Computed values

PET-MAD-S 1.6 (machine-learned potential) predicts that Ag4Cu (Cmcm) has a cell volume of 325.5 Å³ and a number of formula units Z of 4.

r2SCAN meta-GGA predicts that NiTeSe (C2/m, no. 12) has a unit cell volume of 250.3 Å³, a number of formula units Z of 4 and a volume per atom of 20.86 Å³.

SevenNet-l3i5 (machine-learned potential) gives MgLaNi₂Ga₂ (P3̄m1, no. 164) a conventional cell volume of 109.6 Å³ and a number of formula units Z of 1.

r2SCAN meta-GGA gives Mg₅HgO₆ (C2/m, no. 12) a unit cell volume (24 atoms) of 245.9 Å³ and a volume per atom of 10.25 Å³.

r2SCAN meta-GGA predicts that ZnSnN₂ (Pmc2₁, no. 26) has a unit cell volume (Z = 2) of 107.5 Å³ and a volume per atom of 13.44 Å³.

DFT (PBEsol) gives CsI₃ (R3̄m, no. 166) a unit cell volume (hexagonal axes, Z = 3) of 542.5 Å³ and a volume per atom of 45.21 Å³.

PBE+U predicts that CsBe₃NiF₉ (P6̄c2, no. 188) has a volume of the conventional unit cell of 400.7 Å³ and a number of atoms in the cell of 28.

DFT (PBEsol) predicts that NbMoN2 (Pmm2) has a unit cell volume (4 atoms) of 41.09 Å³.